First-principles data

compound & symmetry & theory & field gradient Vzz (Li) [×10²¹ V/m²] & field gradient's asymmetry (Li) & quadrupole coupling size (Li) [MHz] & highest NQR line (Li) [MHz] & field gradient Vzz (La) [×10²¹ V/m²] & field gradient's asymmetry (La) \\
\hline
LiLaEuS3 & C2/m & r2SCAN & -0.12 & 0.21 & 0.117 & 0.059 & -0.77 & 0.71 \\